Computed values

Q: What does vdW-DF3-opt2 give for ThAl2C2 (P63/mmc)?
A: The volume of the conventional unit cell is 138.2 Å³ and the number of atoms in the cell is 10.

Q: What does r2SCAN give for tetragonal Na$_3$SiH$_7$ (P4/mbm, #127)?
A: The volume of the conventional unit cell is 224.3 Å³ and the number of formula units Z is 2.